Simulation summary

[DFT-r2SCAN] orthorhombic CrUSe₃ (space group Pnma), 300 K: 3rd-order/2nd-order force ratio in percent for thermal displacements with classical statistics = 19, percentage of the inverse lifetime of heat-carrying phonons due to four-phonon collisions = 14, percentage contribution of tunneling to thermal conductivity = 14